First-principles data

- Be<sub>7</sub>B<sub>11</sub> [C222, #21]: PBE cell volume V (36 atoms) 246.6 Å³
- HfTi2VO8 [Cm]: PET-OMat-S+D3(BJ) (machine-learned potential) cell volume V (24 atoms) 303.3 Å³, volume per atom 12.64 Å³
- Bi<sub>2</sub>Sb<sub>2</sub>SeTe<sub>5</sub> [Pm, #6]: PET-OMat-S+D3(BJ) (machine-learned potential) cell volume V 319.5 Å³, number of formula units Z 1, volume per atom 31.95 Å³
- ZnRhCaH [P-6m2, #187]: PBEsol cell volume V 60.00 Å³, number of atoms in the cell 4, volume per atom 15.00 Å³
- SnZrS<sub>4</sub> [P2/m, #10]: PET-OMat-S+D3(BJ) (machine-learned potential) cell volume V (6 atoms) 133.9 Å³
- Sc<sub>7</sub>O<sub>3</sub>N<sub>4</sub> [R-3m, #166]: r2SCAN cell volume V (hexagonal axes) 470.4 Å³, number of atoms in the cell 42, volume per atom 11.20 Å³
- ThAlGeSi [Cmcm]: r2SCAN cell volume V 319.8 Å³, number of formula units Z 4
- AlZrSe [P4/nmm, #129]: SevenNet-0 (machine-learned potential) cell volume V (6 atoms) 119.6 Å³
- chromite (FeCr<sub>2</sub>O<sub>4</sub>): PET-OMATPES (a learned potential that was trained on r²SCAN), at its own relaxed structure and not DFT's cell volume V (Z = 8) 588.6 Å³, volume per atom 10.51 Å³
- ScTlF<sub>6</sub> [R-3, #148]: r2SCAN cell volume V (hexagonal axes, 24 atoms) 367.0 Å³
- Hg2Zn3Se3STe [Pm]: Stillinger-Weber (force field) cell volume V 507.3 Å³, number of formula units Z 2
- SiTeSe [C2/m, #12]: r²SCAN+rVV10 cell volume V 379.7 Å³, number of formula units Z 4
- GaAlHgSe<sub>4</sub> [I-4, #82]: PBEsol cell volume V 354.5 Å³, number of formula units Z 2
- Sc<sub>2</sub>GeC [R3m, #160]: LDA cell volume V (hexagonal axes) 189.7 Å³, number of formula units Z 3, volume per atom 15.80 Å³
- TiCrTe2 [P-3m1]: PBE cell volume V (Z = 1) 90.50 Å³
- SnSi<sub>4</sub>GeC<sub>6</sub> [Cm, #8]: PET-OMAD-S (machine-learned potential) cell volume V (Z = 2) 275.2 Å³, volume per atom 11.47 Å³